Calculated properties

potassium uranium chloride (K2UCl8) [C2/m] | r2SCAN+rVV10 shifted to the HSE06 gap | calculated absorption onset energy minus bandgap: 0.40 eV | direct absorption edge (α = 10 μm⁻¹): 1.96 eV | linear absorption coefficient (direct transitions, 589 nm): 14 per μm | maximum theoretical PV efficiency for a 0.5-micrometer-thick absorber (direct absorption only): 21.3 %
yttrium scandium phosphide (Y3ScP4) [P2/c] | DFT (r2SCAN) | interband ε_2 at 3 eV: 9.7 | interband ε_2 at 5 eV: 8.2
C20H18F4N2NiO6 [P-1] | r2SCAN+rVV10 | formation enthalpy: -0.43 eV atom⁻¹
ordered GaSb0.75As0.25 [P-43m], neutral gallium vacancy, Ga-rich conditions | r2SCAN+rVV10 | defect formation energy: 2.11 eV
antarcticite (CaCl2·6H2O) | r2SCAN+rVV10 | average Ca vibrational frequency ω_av: 200 cm⁻¹ | average O vibrational frequency ω_av: 383 cm⁻¹ | average H vibrational frequency ω_av: 1652 cm⁻¹ | average Cl vibrational frequency ω_av: 132 cm⁻¹
sodium orthostannate (Na4SnO4) [P-1] | DFT (r2SCAN) | average electron effective mass: 0.42 m_0
bismuth cobalt ruthenium oxide (BiCoRuO6) [P312] | r2SCAN+U | logarithmic volume derivative of the magnetic moment: -0.94 | bulk modulus: 123 GPa
Ta4NiCo intermetallic [I422], uniaxially strained by +1.5% along [001] | hybrid DFT (HSE06) | volume per atom: 15.5 A^3/atom